First-principles data

Pt4GeTe5 [No. 166] | DFT (r2SCAN) | cell volume (hexagonal axes, Z = 3): 660.2 Å³